Calculated properties

## Ni3Ir [Pm-3m]
r²SCAN results
total spin moment: 3.31 μB/formula unit

## ZrV5C6 [C2/m]
r²SCAN results
magnetic moment: 0.00 μB/formula unit

## GaAl2P3 [P3m1]
HSE06 results
net magnetic moment: 0.00 μB per formula unit

## SrMgSn [Pnma]
r²SCAN results
magnetic moment per formula unit: 0.00 μB

## PrMnSi [P4/nmm]
HSE06 results
remark: other calculations of this phase find no net moment
total spin moment per formula unit: 4.36 μB

## (NH4)2CrCl6 [Fm-3m]
r2SCAN+U+rVV10 results
magnetic moment: 2.00 μB per formula unit

## InGaS3 [R3m]
optB86b-vdW results
magnetic moment: 0.00 μB per formula unit

## Ge5OSe4 [P63/mmc]
r2SCAN+rVV10 results
net moment per formula unit: 0.00 μB

## β-YPS
r2SCAN0 results
net magnetic moment: 0.00 μB/formula unit

## BiAl16Sb15O48 [R3]
optB86b-vdW results
net magnetic moment: 0.00 μB per formula unit

## Mn2Al [P-62m]
r²SCAN results
remark: another spin order may be lower
total spin moment per formula unit: 5.45 μB

## Pb2PdGe2O7 [C2/c]
r²SCAN results
total spin moment: 0.00 μB per formula unit